Simulation summary

Within r2SCAN, W4Cr5 (I4/mmm) is found to have a plasma frequency of 3.28 eV, a rms Fermi velocity of 4.58 ×10⁵ m/s, a resistivity times mean free path of 22.9 ×10⁻¹⁶ Ω m², a lowest plasma frequency of 3.12 eV, a highest plasma frequency of 3.56 eV and a resistivity times mean free path along best axis of 20.5 ×10⁻¹⁶ Ω m². Within r2SCAN+SOC, conduction electrons in Sr2Te3O8 (C2/c, monoclinic) is found to have a Seebeck coefficient at 300 K (doping 1e+18 per cm³) of -644 μV/K, a Seebeck coefficient at 300 K (doping 1e+19 per cm³) of -446 μV/K and a Seebeck coefficient at 300 K (doping 1e+20 per cm³) of -250 μV/K. Within r2SCAN, Sr3RuO6 (P2_1/c, monoclinic) is found to have a magnetisation of 0.16 T and a spin polarisation at Fermi level of 100 %. Within r2SCAN, SrMnGa2Ge (P4/mmm, tetragonal) is found to have a field gradient Vzz (Ge) of -16.6 ×10²¹ V/m², a field gradient's asymmetry (Ge) of 0.00, a quadrupole coupling size (Ge) of 78.9 MHz and a highest NQR line (Ge) of 13.1 MHz. CsAg2I3 (Pnma, orthorhombic) was studied in r2SCAN+rVV10, where its electron mass (along a) equals 0.30 m_e, its electron mass (along c) equals 0.30 m_e and its electron mass (along b) equals 0.38 m_e. Ca3ZnAl (Cmcm, orthorhombic) was studied in r2SCAN, where its permittivity at 633 nm (ε1) equals -7.9 and its permittivity at 633 nm (ε2) equals 7.9. MoO2F2 (Pmc2_1, orthorhombic) was studied in r2SCAN+rVV10, where its nearest neighbours (Mo–O) equals 1.71 Å and its nearest neighbours (Mo–F) equals 1.84 Å. In substituting for Ge (site 1 of 2) in SnGe2Si3N8 (Pm) (1 in 4) was studied in PBEsol (remark: doubtful: the moment doesn't fit the electron count, so bands are partly filled on this k-mesh), where its net spin moment of the cell equals 0.654 μB and its largest spin moment on one atom equals 0.190 μB. Within r2SCAN, NiAs-type ScTe (P6_3/mmc, hexagonal) (-0.8% strain applied along the [11-20] axis) is found to have a density of 5.585 g/cm³, a mean distance to the nearest neighbour of 2.948 Å, a shortest distance from Sc to its first shell of neighbours of 2.948 Å, a longest distance from Sc to its first shell of neighbours of 2.953 Å and a mean transverse strain of 0.233 %. As measured, unstrained ScTe (hexagonal, P63/mmc) has a density of 5.65 g/cm³ (298 K). IrSF (P3m1, trigonal) (under 4 GPa pressure) was studied in optPBE-vdW, where its lowest optical phonon at the zone centre (negative if imaginary) equals 233.8 cm⁻¹. Within r2SCAN, NiRh2S4 (Fd-3m) is found to have an energy of formation of -0.6 eV per atom. Within PBEsol, SrRu2S4O2 (C2, monoclinic) ((001) biaxial strain, ε = +2%) is found to have a lowest optical phonon at the zone centre (negative if imaginary) of 49.68 cm⁻¹. C28H20N2 (P-1) was studied in r2SCAN+rVV10, where its mean Bader charge (C) equals 0.05 e, its mean Bader charge (H) equals 0.06 e and its mean Bader charge (N) equals -1.29 e. Within r2SCAN+rVV10, C8H18N10S2 (P-1, triclinic) is found to have a shear modulus of 5.7 GPa, a Young's modulus of 15.4 GPa, a Poisson ratio of 0.35, a density of 1.55 g/cm³, a hydrostatic bulk modulus of 16.1 GPa and a universal anisotropy index of 1.5. Within r2SCAN+rVV10, Cu3NbS4 (110) on Si3Ge (112) [diamond structure (110)] is found to have a shortest distance across of 2.29 Å. Within HSE06+SOC, holes in MgSiAsP (I2_12_12_1, orthorhombic) is found to have a Seebeck coefficient at 900 K (doping 1e+18 per cm³) of 707 μV/K, a Seebeck coefficient at 900 K (doping 1e+19 per cm³) of 510 μV/K, a Seebeck coefficient at 900 K (doping 1e+20 per cm³) of 322 μV/K and a Seebeck coefficient at 900 K (doping 1e+21 per cm³) of 158 μV/K. A substitutional As impurity (As_Ge) in hexagonal-diamond Ge (P6_3/mmc, hexagonal) was studied in HSE06 (remark: further charges may be stable), where its transition level above valence band (+1/0) equals 0.39 eV and its transition level below conduction band (+1/0) equals 0.00 eV. In experiments on Ge (Fd-3m), the defect level below the conduction band is 0.013 eV (for As, donor, substitutional). a-ZnO-In2O3-SiO2 (molar ratio 82.4:7:10.7) was studied in r2SCAN+rVV10 (remark: a learned potential made the glass), where its density equals 5.32 g/cm³. Within PBEsol, TiV2RuN4 (P-3m1) is found to have a volume of 9 Å³ per atom. Within r2SCAN+rVV10, CsKMoSe4 (P2_1/m, monoclinic) is found to have an energy above hull of 2 meV/atom, a cohesive energy of 3.64 eV/atom and a density of 4.17 g/cm³. Within r2SCAN, Ag3Au12Sb (P4/mmm, tetragonal) is found to have a field gradient Vzz (Sb) of 8.78 ×10²¹ V/m², a field gradient's asymmetry (Sb) of 0.00, a quadrupole coupling size (Sb) of 115 MHz and a highest NQR line (Sb) of 34.6 MHz. amorphous In66Ga24Sn10 oxide was studied in r2SCAN+rVV10 (remark: a learned potential made the glass), where its harmonic heat capacity (100 K) equals 0.170 J/(g K), its harmonic heat capacity (150 K) equals 0.248 J/(g K), its harmonic heat capacity (200 K) equals 0.308 J/(g K), its harmonic heat capacity (250 K) equals 0.352 J/(g K), its harmonic heat capacity (300 K) equals 0.384 J/(g K) and its harmonic heat capacity (400 K) equals 0.423 J/(g K). Holes in Y3BiO7 (P-1) was studied in HSE06+SOC, where its highest power factor over relaxation time (300 K) equals 9.8 ×10¹⁰ W/(m K² s), its highest power factor over relaxation time (600 K) equals 14 ×10¹⁰ W/(m K² s) and its highest power factor over relaxation time (900 K) equals 15 ×10¹⁰ W/(m K² s). Within r2SCAN, lanarkite-type Pb2O(SeO4) is found to have a distance to the next valence band of 0.07 eV.